{"compound": "Ti2WCu", "space_group": "Fm-3m", "method": "r²SCAN", "volume [Å³ per atom]": 15.0}